{"compound": "Rb2Cu2ZrS4", "space_group": "P-1", "system": "Sr dopant on a Rb site, 1 in 6", "method": "HSE06", "calculated largest eigenvalue gap in the neighborhood of the Fermi level [eV]": 0.741, "calculated energy separation between the highest filled and lowest empty states [eV]": 0.000}
{"compound": "trigonal GeSb4Te7", "system": "C dopant on a Ge site, 1 in 4", "method": "vdW-DF", "calculated largest eigenvalue gap in the neighborhood of the Fermi level [eV]": 0.355, "calculated energy separation between the highest filled and lowest empty states [eV]": 0.355, "measured": "GeSb4Te7 (amorphous): optical gap 0.5 eV (film, optical transmission)"}
{"compound": "orthorhombic LaInO3", "space_group": "Pnma", "system": "Ge substituting for In, 1 in 8", "method": "HSE06", "calculated largest eigenvalue gap in the neighborhood of the Fermi level [eV]": 3.919, "calculated energy separation between the highest filled and lowest empty states [eV]": 0.000}
{"compound": "RbK2SbBr6", "space_group": "R3", "system": "S dopant on a Br site (site 2 of 2), 1 in 18", "method": "HISS", "calculated largest eigenvalue gap in the neighborhood of the Fermi level [eV]": 2.754, "calculated energy separation between the highest filled and lowest empty states [eV]": 1.128, "total spin moment ms of the cell [μ_B]": 1, "maximum site-projected spin moment [μ_B]": 0.175}
{"compound": "Y2Si2O7", "space_group": "P21/m", "system": "Se dopant on a Si site (site 2 of 2), 1 in 8", "method": "DD-r2SCANH", "calculated largest eigenvalue gap in the neighborhood of the Fermi level [eV]": 8.232, "calculated energy separation between the highest filled and lowest empty states [eV]": 8.232}
{"compound": "sodalite-type Ca4Al6O13", "system": "Cu dopant on an Al site, 1 in 12", "method": "LDA", "remark": "doubtful", "calculated largest eigenvalue gap in the neighborhood of the Fermi level [eV]": 2.005}
{"compound": "K3CrO8", "space_group": "I-42m", "method": "r²SCAN", "calculated largest eigenvalue gap in the neighborhood of the Fermi level [eV]": 2.486, "calculated energy separation between the highest filled and lowest empty states [eV]": 2.486}
{"compound": "ordered W0.5Mo0.5STe", "space_group": "Pm", "system": "neutral antisite S on the Te sublattice (site 4 of 4), 24-atom cell", "method": "DD-PBE0", "calculated largest eigenvalue gap in the neighborhood of the Fermi level [eV]": 0.941, "calculated energy separation between the highest filled and lowest empty states [eV]": 0.941}